DFT results

DFT-r2SCAN run on FeCoNiIr (space group Pmmm, No. 47) finished: size of the spin moment per iron atom with spin-orbit interaction included = 3.15 μB, size of the spin moment per cobalt atom with spin-orbit interaction included = 1.99 μB, size of the spin moment per nickel atom with spin-orbit interaction included = 0.69 μB, size of the spin moment per iridium atom with spin-orbit interaction included = 0.62 μB, net spin moment μS from a spin-orbit calculation = 6.19 μB per formula unit
DFT-r2SCAN run on Nd4Cu2O7 (space group C2/m, No. 12), at 300 K finished: median free path of the heat carriers = 5.3 nm, median vg of heat-carrying phonons = 2.7 km/s, median relaxation time τ of the heat carriers = 2.6 ps
DFT-r2SCAN run on IrBiSb (space group P21/c) finished: iridium 5d density of states at the Fermi energy per eV per iridium atom = 0.16, bismuth 6s density of states at the Fermi energy per eV per bismuth atom = 0.013, bismuth 6p density of states at the Fermi energy per eV per bismuth atom = 0.11, antimony 5s density of states at the Fermi energy per eV per antimony atom = 0.011, antimony 5p density of states at the Fermi energy per eV per antimony atom = 0.11
DFT-r2SCAN run on CuScSnSe2S (space group Cmcm, No. 63) (remark: has imaginary modes) finished: ε∞ = 13.3, index of refraction (n) = 3.64, linear birefringence = 0.078, R (below Eg) = 0.324, optical polarizability = 24.0 Å³ per formula unit, highest infrared-active longitudinal optical mode frequency = 294 cm⁻¹
DFT-PBEsol run on MgLaZn (space group P-62m) finished: minimum optical phonon frequency ω_min at the Γ point (imaginary modes negative) = 72.85 cm⁻¹
r²SCAN+U run on ScTaV2O6 (space group R3, No. 146) finished: size of the spin moment per vanadium atom with spin-orbit interaction included = 2.11 μB
DFT-r2SCAN run on ordered Cd0.5Zn0.5S (space group I-42d, No. 122) finished: elastic shear modulus = 24.8 GPa, Young modulus = 66.5 GPa, Poisson coefficient = 0.34, crystallographic density Dx = 4.51 g/cm^3, bulk modulus B = 68.8 GPa, universal elastic anisotropy index = 1.1
DFT-r2SCAN run on glassy Sn-In-O (cation ratio Sn:In = 77:23) (remark: a learned potential made the glass) finished: static k value = 14.652